* AlSb (aluminum antimonide) [F-43m]: a learned potential, quasi-harmonic to first order, on a structure that the potential relaxed and DFT didn't α_c (300 K, MLIP) 4.3 ppm/K; vs measured: linear thermal expansion coefficient = 4.88 10⁻⁶/K (zincblende)